DFT results

Formula	Symmetry	Theory	Result
orthorhombic Al6 In5 O18 Sm1	No. 26	DFT-HSE06	formation energy per atom -2.51 eV per atom
orthorhombic Pd3 Y2	No. 71	DFT-r2SCAN	second-order elastic constant C44 19.3 GPa; second-order elastic constant C55 37.5 GPa; second-order elastic constant C66 43.4 GPa